DFT results

RbHoS2 (space group R-3m), hole carriers by r2SCAN with spin–orbit coupling -> Seebeck coefficient at 900 K (doping 1e+18 per cm³) 712 μV/K, Seebeck coefficient at 900 K (doping 1e+19 per cm³) 514 μV/K, Seebeck coefficient at 900 K (doping 1e+20 per cm³) 321 μV/K, Seebeck coefficient at 900 K (doping 1e+21 per cm³) 158 μV/K